With r2SCAN, we obtain for Co3Ni (Pm-3m) a real part of the relative permittivity at 633 nm of -9.6 and an imaginary relative permittivity (2nk) at 633 nm of 17.

Calculations on Sc2TeS (P6_3/mmc) with r2SCAN yield a real part of the relative permittivity at 633 nm of 2.0 and an imaginary relative permittivity (2nk) at 633 nm of 13.

With r2SCAN, we obtain for PtSi (Cmcm) a real part of the relative permittivity at 633 nm of 1.1 and an imaginary relative permittivity (2nk) at 633 nm of 17.

With r2SCAN, we obtain for Sr2InGa2 (P4/mbm) a real part of the relative permittivity at 633 nm of -4.9 and an imaginary relative permittivity (2nk) at 633 nm of 14.

Calculations on Y2AgBi4 (P-4m2) with r2SCAN+rVV10 yield a real part of the relative permittivity at 633 nm of 2.0 and an imaginary relative permittivity (2nk) at 633 nm of 13.

Calculations on AuSb2As (Pmm2) with r2SCAN yield a real part of the relative permittivity at 633 nm of -17 and an imaginary relative permittivity (2nk) at 633 nm of 37.

Calculations on Ca4AgAu5 (P4/mmm) with r2SCAN yield a real part of the relative permittivity at 633 nm of -8.5 and an imaginary relative permittivity (2nk) at 633 nm of 10.

Calculations on SrAgZn2In (Imm2) with r2SCAN yield a real part of the relative permittivity at 633 nm of -15 and an imaginary relative permittivity (2nk) at 633 nm of 14.

With r2SCAN, we obtain for Hf2Ti3C4 (C2/m) a real part of the relative permittivity at 633 nm of 4.8 and an imaginary relative permittivity (2nk) at 633 nm of 16.

Calculations on Sc8CN3 (R-3m) with r2SCAN yield a real part of the relative permittivity at 633 nm of 1.6 and an imaginary relative permittivity (2nk) at 633 nm of 7.8.

Calculations on MnNiRuAl (F-43m) with r2SCAN yield a real part of the relative permittivity at 633 nm of 1.4 and an imaginary relative permittivity (2nk) at 633 nm of 31.

Calculations on MgPtAu2 (P4/mmm) with r2SCAN yield a real part of the relative permittivity at 633 nm of -11 and an imaginary relative permittivity (2nk) at 633 nm of 28.

Calculations on Ta2MnFe3 (P63/mmc) with r2SCAN yield a real part of the relative permittivity at 633 nm of -0.14 and an imaginary relative permittivity (2nk) at 633 nm of 31.

With r2SCAN, we obtain for YUPt6 (P4/mmm) a real part of the relative permittivity at 633 nm of 26 and an imaginary relative permittivity (2nk) at 633 nm of 21.

Calculations on Y4Ir2Zn (R-3m) with r2SCAN yield a real part of the relative permittivity at 633 nm of 0.02 and an imaginary relative permittivity (2nk) at 633 nm of 12.

Calculations on Sr2Mg12Al7 (P-3) with r2SCAN yield a real part of the relative permittivity at 633 nm of -21 and an imaginary relative permittivity (2nk) at 633 nm of 32.

With r2SCAN, we obtain for Sc2ZrNbN4 (P2/m) a real part of the relative permittivity at 633 nm of -8.4 and an imaginary relative permittivity (2nk) at 633 nm of 5.3.

With r2SCAN, we obtain for Sr2Cu3AuAl4 (P-4m2) a real part of the relative permittivity at 633 nm of -13 and an imaginary relative permittivity (2nk) at 633 nm of 13.

Calculations on Ba2Pt3CuSb4 (P-4m2) with r2SCAN yield a real part of the relative permittivity at 633 nm of 0.05 and an imaginary relative permittivity (2nk) at 633 nm of 9.7.

Calculations on NbCrMnGa (F-43m) with r2SCAN yield a real part of the relative permittivity at 633 nm of 23 and an imaginary relative permittivity (2nk) at 633 nm of 25.

Calculations on CaAgIn (Imm2) with r2SCAN yield a real part of the relative permittivity at 633 nm of -10 and an imaginary relative permittivity (2nk) at 633 nm of 20.

With r2SCAN, we obtain for L12 Mn3Rh (Pm-3m) a real part of the relative permittivity at 633 nm of 1.2 and an imaginary relative permittivity (2nk) at 633 nm of 28.

Calculations on Ti2Fe3Si (P6_3/mmc) with r2SCAN yield a real part of the relative permittivity at 633 nm of 1.6 and an imaginary relative permittivity (2nk) at 633 nm of 28.

Calculations on Sc4Pt5 (P6_3/mcm) with r2SCAN yield a real part of the relative permittivity at 633 nm of -4.4 and an imaginary relative permittivity (2nk) at 633 nm of 21.